With PBEsol+SOC, we obtain for Al3P2As [P3m1] a theoretical lowest direct bandgap of 2.279 eV.
With r2SCAN meta-GGA, we obtain for Mg2ScPaN4 [P2/m] an n-type DOS effective mass of 1.9 mₑ, an effective density of states in the conduction band at 300 K of 6.4e+19 cm⁻³, an energy offset of the second conduction band from the first of 0.82 eV, a hole effective mass of 0.96 mₑ, a density-of-states mass md* for holes of 1.0 mₑ and a valence-band effective DOS at 300 K of 2.7e+19 cm⁻³.
With r2SCAN+rVV10, we obtain for the cubic Nb3Sn(110)/cubic TaRuSb(110) interface (remark: this method failed a lab check: work of separation) an ideal work of separation of 3.94 J/m^2.
Calculations on Ag2ZnSiSe4 [I-4] with r2SCAN meta-GGA yield a maximum longitudinal piezoelectric modulus e of 0.28 C/m2, a hydrostatic charge coefficient dh (absolute value) of 0.0 pC/N, a max. longitudinal piezo voltage constant g of 87.1 mV m/N, a (k_t²)_max of 1.0 %, a maximum effective transverse piezoelectric coefficient e31,f of 0.39 C/m2 and an energy-harvesting figure of merit FOM_max of 1.7 GPa.